First-principles data

Calculations on K2S2O8 (potassium peroxydisulfate) (P-1, #2) with r2SCAN yield a modulus of elasticity in shear of 11.1 GPa, a Young's modulus E of 28.5 GPa, a Poisson's ratio ν of 0.28, a density of 2.47 g/cm3, a hydrostatic bulk modulus of 18.5 GPa and a universal anisotropy index (5G_V/G_R + K_V/K_R − 6) of 3.4. When K2S2O8 (P-1) is measured, the density is 2.477 g/cm³ (293 K).
With r²SCAN+rVV10, we obtain for K2ZnSnTe4 (I-42m) a distance to the convex hull of 0.0 meV atom⁻¹, an E_coh of 2.90 eV per atom, a density of 4.93 g/cm3 and a formation energy with SOC of -0.766 eV per atom.
Calculations on the (201) surface of Mg3VO4 (Cmmm) (ending in Mg3VO4 over Mg3VO4, from the bulk band edges) with r²SCAN+U yield an E_vac − E_VBM of 2.4 eV.
With r²SCAN+rVV10, we obtain for cubic K2O (110) grown on PbFCl-type BaHBr (001) a W_sep of 0.341 J m-2, a shortest distance across the interface of 2.42 angstrom and an interfacial dipole shift of -1.84 eV.
Calculations on MgSb2Se4 (Cmc21) with r²SCAN + spin-orbit coupling yield a spin-orbit-induced spin splitting in the valence band of 68 meV and a CB spin splitting of 19 meV.
Calculations on Fe2GaVO6 (P2_1/m, #11) with r²SCAN+U yield an enthalpy of formation of -2.0 eV per atom.
With r²SCAN-L, we obtain for A15 Cr3Rh (+1% isotropic strain within the (001) plane) a volume per atom of 12 Å^3/atom.
With SCAN+rVV10, we obtain for NiCuSb2 (P-3m1, #164) (-2% isotropic strain within the (11-20) plane) a near-Fermi-level density of states (DOS, window half-width ≈ 0.2 eV) of 0.347 states/eV per atom, a mean Fermi speed of 7.866 10⁵ m/s, a strain energy of 10.24 meV atom⁻¹ and a mean biaxial stress (tension positive) of -4.172 GPa.
With r²SCAN+U and HSE06, we obtain for K3NaFe2O8 (P-3m1, #164) a wavenumber of the most intense infrared band of 849 cm⁻¹, a maximum IR mode intensity of 2150 km/mol, a total infrared absorption intensity of 4485 km/mol and a highest polar LO phonon frequency of 966 cm⁻¹.
Calculations on Sr2Ge3O8 (C2/m, #12) with MACE-MPA-0 (machine-learned potential) yield a frequency of the lowest Γ-point optical mode (negative values denote imaginary frequencies) of 22.97 cm⁻¹.
With r²SCAN+U, we obtain for La5Ti5O17 (Pnnm, #58) a total magnetic moment per atom of 0.0 μB per atom.
Calculations on CsIF6 (cesium hexafluoroiodate(V)) (R-3m, #166) with SevenNet-0 (machine-learned potential) yield a frequency of the lowest Γ-point optical mode (negative values denote imaginary frequencies) of -138.4 cm⁻¹.
With r2SCAN, we obtain for KSrCuF6 (P312, #149) an enthalpy of formation of -2.8 eV per atom.
With r2SCAN, we obtain for a film of crystalline Rh on Al2O3 (remark: a learned potential made the glass) a vacuum work function of the separated metal slab of 5.107 eV and a work of separation W_sep without relaxation of 1.242 J m-2.
With r2SCAN, we obtain for Co2TiGe (Fm-3m, #225) a R(450 nm) of 59 %, a R(550 nm) of 54 %, a R(633 nm) of 47 % and a R(650 nm) of 46 %.
With r²SCAN+rVV10 with HSE06 band edges, we obtain for orthorhombic Al4CO4 (110) covered by hexagonal AlN (10-10) an E_v(AlN) - E_v(Al4CO4) of -0.08 eV and an E_c(AlN) - E_c(Al4CO4) of 0.36 eV.